Compound  Symmetry  Case  Functional  Result
C5H8O3  C2/c, #15  -  r²SCAN+rVV10  theoretical E_g 6.72 eV
WYB4  Pbam, #55  conduction electrons  HSE06 + spin-orbit coupling  Seebeck coefficient (1e+18 cm⁻³ doping, 300 K) -572 uV/K; Seebeck coefficient (1e+19 cm⁻³ doping, 300 K) -376 uV/K; Seebeck coefficient (1e+20 cm⁻³ doping, 300 K) -193 uV/K; Seebeck coefficient (1e+21 cm⁻³ doping, 300 K) -54 uV/K